Formula  Symmetry  System  Functional  Remark  Result
Bi4Pb7Se13  C2/m  -  AM05  -  E_f -0.46 eV atom⁻¹
K3PaF8  I4/mmm  -  DFT-r2SCAN  -  energy above the hull (EAH) 0.0 meV atom⁻¹; atomization energy per atom 5.00 eV atom⁻¹; theoretical density 4.03 g/cm^3; formation energy E_f calculated with spin–orbit coupling (SOC) -3.675 eV atom⁻¹
Nb3TaC4  I4/mmm  -  DFT-r2SCAN  -  N(E) within ~0.4 eV of EF 0.341 states/eV per atom; highest Γ-point phonon frequency of the simulation cell 599.8 1/cm
Pm-3m NdB6(111) on Pna21 CdP2(110)  -  -  r2SCAN+rVV10  this method failed a lab check: work of separation  work of separation 0.933 J/m2
substitutional As at the SiO2/Si(001) interface, Si site, graded interface model  -  1.69 × 10¹⁴ atoms per square centimeter  DFT-HSE06  a nearly equal site gives another shift; energies inside the oxide are probably several eV too high; an idealized interface; this method failed its lab check  ΔE vs. main interface site (Si site, Si interior) 0.00 eV; dopant energy on the Si lattice site in the second Si atomic layer from the interface, relative to the primary interface site 0.00 eV; energy at the Si site in bulk SiO2 relative to the main interface site 6.33 eV
iron uranate  Pca2_1  -  r2SCAN+U shifted to the HSE06 gap  -  n(0) 2.42; high-frequency relative permittivity 5.86; real part of the complex refractive index at 589 nm 2.50; optical anisotropy Δn in the long-wavelength limit 0.244; birefringence (λ = 589 nm) 0.211; optical absorption edge at 1 μm⁻¹ (direct transitions only) 1.57 eV
CuPdSrSb2  P4/nmm  -  DFT-r2SCAN  -  interband ε2 at 0.5 eV 68; interband ε2 at 0.75 eV 31; interband ε2 at 1 eV 22; interband ε2 at 1.25 eV 15; interband ε2 at 1.5 eV 8.6; interband ε2 at 2 eV 4.8
GaLaGe  P3m1  -  DFT-r2SCAN  -  interband ε2 at 3 eV 16; interband ε2 at 5 eV 10
Nb2GeAs3  P-4m2  -  DFT-r2SCAN  -  N(E) within ~0.2 eV of EF 0.243 states/eV per atom
Sr5Si7  P-62m  -  DFT-r2SCAN  -  interband ε2 at 0.5 eV 22; interband ε2 at 0.75 eV 17; interband ε2 at 1 eV 12; interband ε2 at 1.25 eV 9.0; interband ε2 at 1.5 eV 11; interband ε2 at 2 eV 8.5
Ba2NiTaO6  Fm-3m  -  r2SCAN+U  -  O 2p orbital occupancy per atom 5.1; band center ε_2p − EF of occupied O states -2.06 eV
In2AuCa3  P4/mmm  -  DFT-r2SCAN  metallic, and in good metals electrons carry most of the heat  ratio of bulk modulus to shear modulus 1.98; longitudinal sound velocity vL 3.56 km/s; shear sound velocity 1.96 km/s; Debye velocity 2.18 km/s; TD 217 K; κL,min 0.47 W/m·K
OsKTeO6  P312  -  DFT-r2SCAN  -  energy above the hull (EAH) 3 meV atom⁻¹; atomization energy per atom 4.44 eV atom⁻¹; theoretical density 5.34 g/cm^3; formation energy E_f calculated with spin–orbit coupling (SOC) -1.291 eV atom⁻¹
Ga2BN2P  Imm2  -  DFT-PBEsol  -  frequency of the lowest Γ-point optical mode (negative values denote imaginary frequencies) 167.7 1/cm; lattice thermal conductivity at room temperature, averaged over x, y and z 75.43 W/m·K; direction-averaged lattice contribution to the thermal conductivity at room temperature with every element isotopically pure 80.52 W/m·K
D019 Ir3Mo(10-10) surface  -  2 Ir termination above MoIr  DFT-r2SCAN  -  outward displacement of the outermost Ir atoms relative to the slab centre -0.13 Å
ScHf2NbC4  P2/m  -  DFT-r2SCAN  -  volume 12.1 Å3/atom